* Ni1 Te2 V1 (Cmce): r2SCAN+rVV10 magnitude of the V spin magnetic moment with spin-orbit coupling 1.72 μB
* KPdHfF7 (Pnna): r2SCAN magnitude of the Pd spin magnetic moment with spin-orbit coupling 1.43 μB
* F12 Tc1 Tl2 Zn3 (R-3m): r2SCAN magnitude of the Tc spin magnetic moment with spin-orbit coupling 1.73 μB, total spin magnetic moment with spin-orbit coupling 3.00 μB per formula unit
* O7 P2 W1 (P2<sub>1</sub>): r2SCAN+U magnitude of the W spin magnetic moment with spin-orbit coupling 0.94 μB, total spin magnetic moment with spin-orbit coupling 1.95 μB per formula unit
* La2CoPtGe4 (Amm2): r2SCAN magnitude of the Co spin magnetic moment with spin-orbit coupling 1.02 μB
* Ac1 Ce1 Na2 Se4 (P2/m): r2SCAN+rVV10 magnitude of the Ce spin magnetic moment with spin-orbit coupling 1.01 μB
* Al1 Au1 Nb1 Ti1 (Pmmm): r2SCAN magnitude of the Ti spin magnetic moment with spin-orbit coupling 0.49 μB
* K2 Pa1 Se6 U2 (C2/m): r2SCAN+rVV10 magnitude of the Pa spin magnetic moment with spin-orbit coupling 1.01 μB, magnitude of the U spin magnetic moment with spin-orbit coupling 2.45 μB, total spin magnetic moment with spin-orbit coupling 6.72 μB per formula unit
* Na3PaNp2S6 (C2/m): r2SCAN magnitude of the Pa spin magnetic moment with spin-orbit coupling 1.04 μB, magnitude of the Np spin magnetic moment with spin-orbit coupling 3.58 μB, total spin magnetic moment with spin-orbit coupling 9.68 μB per formula unit
* Mg2FeI6 (C2/m): r2SCAN+U+rVV10 magnitude of the Fe spin magnetic moment with spin-orbit coupling 3.66 μB
* La2MnPt3Si4 (P-4m2): r2SCAN magnitude of the Mn spin magnetic moment with spin-orbit coupling 3.64 μB
* Be2Am2SiO7 (P-421m): r2SCAN magnitude of the Am spin magnetic moment with spin-orbit coupling 5.24 μB
* BaPaO3 (Pm-3m): r2SCAN magnitude of the Pa spin magnetic moment with spin-orbit coupling 0.68 μB
* CaHf2TiN4 (Imma): r2SCAN magnitude of the Ti spin magnetic moment with spin-orbit coupling 0.24 μB
* Co2 Hf3 Ni1 (Cmmm): r2SCAN magnitude of the Co spin magnetic moment with spin-orbit coupling 1.44 μB, magnitude of the Ni spin magnetic moment with spin-orbit coupling 0.36 μB, total spin magnetic moment with spin-orbit coupling 0.58 μB per formula unit
* Al1 Co1 Pt1 Sc1 (F-43m): r2SCAN magnitude of the Co spin magnetic moment with spin-orbit coupling 1.53 μB
* FeSn4 (I4/mmm): r2SCAN magnitude of the Fe spin magnetic moment with spin-orbit coupling 2.21 μB, total spin magnetic moment with spin-orbit coupling 1.80 μB per formula unit
* NaOsTeO6 (P312): r2SCAN magnitude of the Os spin magnetic moment with spin-orbit coupling 1.24 μB
* Mn2 Pd8 Te1 (Immm): r2SCAN magnitude of the Mn spin magnetic moment with spin-orbit coupling 4.25 μB
* Mn1 Pt2 Zn1 (Pmmm): r2SCAN magnitude of the Mn spin magnetic moment with spin-orbit coupling 4.00 μB
* Hf1 Rb2 Se6 U2 (C2/m): r2SCAN+rVV10 magnitude of the U spin magnetic moment with spin-orbit coupling 2.41 μB
* O12 W4 Zr1 (I4/mmm): r2SCAN+U magnitude of the W spin magnetic moment with spin-orbit coupling 0.38 μB
* 12L-perovskite Ba<sub>4</sub>GdIr<sub>3</sub>O<sub>12</sub>: r2SCAN magnitude of the Gd spin magnetic moment with spin-orbit coupling 6.77 μB
* Ba4 O12 Sn3 V1 (I4/mmm): r2SCAN+U magnitude of the V spin magnetic moment with spin-orbit coupling 0.82 μB, total spin magnetic moment with spin-orbit coupling 1.00 μB per formula unit
* TaMo2Fe9 (R-3m): r2SCAN magnitude of the Ta spin magnetic moment with spin-orbit coupling 0.51 μB, total spin magnetic moment with spin-orbit coupling 21.19 μB per formula unit
* Li4 Mn1 Se7 Sn2 (Cc): r2SCAN+rVV10 magnitude of the Mn spin magnetic moment with spin-orbit coupling 4.29 μB
* Co3 Ir1 Zr4 (Pmmm): r2SCAN magnitude of the Co spin magnetic moment with spin-orbit coupling 1.59 μB, magnitude of the Ir spin magnetic moment with spin-orbit coupling 0.23 μB, total spin magnetic moment with spin-orbit coupling 3.81 μB per formula unit
* CsNpSe2F (P21/m): r2SCAN+rVV10 magnitude of the Np spin magnetic moment with spin-orbit coupling 2.42 μB
* Au1 Sc1 Sr1 (P4/nmm): r2SCAN magnitude of the Sc spin magnetic moment with spin-orbit coupling 0.11 μB, total spin magnetic moment with spin-orbit coupling 0.37 μB per formula unit
* vanadium(IV) telluride (VTe<sub>2</sub>) (C2/m): r2SCAN+rVV10 magnitude of the V spin magnetic moment with spin-orbit coupling 1.57 μB, total spin magnetic moment with spin-orbit coupling 1.33 μB per formula unit
* BaEuAg2Te2F2 (P4mm): r2SCAN magnitude of the Eu spin magnetic moment with spin-orbit coupling 6.76 μB, total spin magnetic moment with spin-orbit coupling 6.98 μB per formula unit
* Au1 Ba1 Ce1 Se3 (Cmcm): r2SCAN+rVV10 magnitude of the Ce spin magnetic moment with spin-orbit coupling 1.01 μB